orthorhombic Al₅AuV₆ [No. 71]
functional: r2SCAN
net moment: 0.00 μB per atom

triclinic MnFe₂Ti₃P₆O₂₄ [No. 1]
functional: r2SCAN+U
net moment: 0.00 μB per atom

monoclinic MoScSr₂O₆ [No. 14]
functional: r2SCAN+U
net moment: 0.10 μB per atom

CsFeInF6 [C2]
functional: r2SCAN+U
net moment: 0.44 μB per atom